Simulation summary

## Pd3Au2Cd [P-3m1]
r2SCAN results
phonon-limited resistivity at 300 K along the best direction in r2SCAN: 3.67 μΩ cm

## Zr3HgO [Cmcm, No. 63]
r2SCAN results
phonon-limited resistivity at 300 K along the best direction in r2SCAN: 28.90 μΩ cm